CuMnTe₄ (P2₁/c) was studied in r2SCAN+rVV10, where its D_calc equals 6.86 g cm⁻³, its decomposition energy (negative if stable) equals 21 meV per atom, its E_coh per atom equals 3.14 eV atom⁻¹ and its density of states at the Fermi energy equals 0.33 per eV per atom.